Computed values

NaGdTiO4 (Pbcm, no. 57) | r2SCAN | electron effective mass along the c axis 0.61 m_e | electron m* (∥ b) 0.64 m_e
Li7UO6 (R3, no. 146) | r2SCAN+U | spacing between the uppermost valence band and the next one of like spin 1.41 eV | ΔE to VB top of opposite spin 1.37 eV
Al2O3(100) (C2/m)/Fe(100) (Im-3m) | r2SCAN+rVV10 (remark: this method missed its lab check) | static εzz of the film (z along the normal) 8.11
Cs4Fe3F10 (Cmce, no. 64) | HSE06 | calculated smallest direct band-gap energy Eg,dir 3.78 eV